Calculated properties

r²SCAN gives Ag4Zn2Sn (I4/mmm) a ρ × λ (worst axis) of 11.7 ×10⁻¹⁶ Ω m².
r²SCAN gives La4Ru2Ag intermetallic (Cc) a ρ × λ (worst axis) of 58.1 ×10⁻¹⁶ Ω m².
r²SCAN predicts that MgNi2Si (P63/mmc) has a ρ × λ (worst axis) of 10.6 ×10⁻¹⁶ Ω m².
r²SCAN+rVV10 predicts that cobalt palladium telluride (Co2PdTe3) (P2_1/m) has a ρ × λ (worst axis) of 74.6 ×10⁻¹⁶ Ω m² and a spin polarization of the current of 12 %.
r²SCAN predicts that IrGa2Al (Cmcm) has a ρ × λ (worst axis) of 22.3 ×10⁻¹⁶ Ω m².
r²SCAN gives Y3Mg4 intermetallic (P6_3/m) a ρ × λ (worst axis) of 33.4 ×10⁻¹⁶ Ω m² and a spin polarization of the current of -8 %.
r²SCAN gives NbNi9Cu2 intermetallic (P4/mmm) a ρ × λ (worst axis) of 20.2 ×10⁻¹⁶ Ω m² and a spin polarization of the current of 25 %.
r²SCAN gives Y3In2Al intermetallic (P4/mmm) a ρ × λ (worst axis) of 29.3 ×10⁻¹⁶ Ω m².
r²SCAN gives ordered MgIn0.5Ga0.5 (P4/mmm) a ρ × λ (worst axis) of 8.77 ×10⁻¹⁶ Ω m².
r²SCAN predicts that Mg6Pd2Pt intermetallic (P-3m1) has a ρ × λ (worst axis) of 12.3 ×10⁻¹⁶ Ω m².
r²SCAN+U gives lithium iron platinum oxide (Li4FePtO6) (C2) a ρ × λ (worst axis) of 71.3 ×10⁻¹⁶ Ω m² and a spin polarization of the current of 100 %.
r²SCAN predicts that LaNiGa (Pnma) has a ρ × λ (worst axis) of 27.4 ×10⁻¹⁶ Ω m².
r²SCAN gives lutetium iron germanide (LuFe6Ge6) (P6/mmm) a ρ × λ (worst axis) of 26.9 ×10⁻¹⁶ Ω m².
r²SCAN predicts that Ca3Pt2Zn4 intermetallic (C2/m) has a ρ × λ (worst axis) of 22.9 ×10⁻¹⁶ Ω m².
r²SCAN gives NiCuAuZn (Pmmm) a ρ × λ (worst axis) of 21.7 ×10⁻¹⁶ Ω m².
r²SCAN predicts that calcium gallium germanide (Ca3Ga9Ge2) (Immm) has a ρ × λ (worst axis) of 18.3 ×10⁻¹⁶ Ω m².